Calculated properties

Task: estimate the a learned potential, quasi-harmonic to first order, on a structure that the potential relaxed and DFT didn't result for Zr₃Sn (space group Cmcm).
Answer: coefficient of linear thermal expansion parallel to c at 300 K (machine learning force field) 7.2 ppm/°C